Computed values

With r²SCAN+rVV10, we obtain for C12H16Br2CuN4O2 (P-1) an electron eff. mass (28° off the (100) normal) of 27 m_0. Calculations on PdSO3 (P21/m) with r²SCAN+rVV10 yield an a-axis electron effective mass of 1.6 m_0, an electron effective mass perpendicular to the ab plane of 5.1 m_0 and an effective electron mass in the b direction of 5.3 m_0.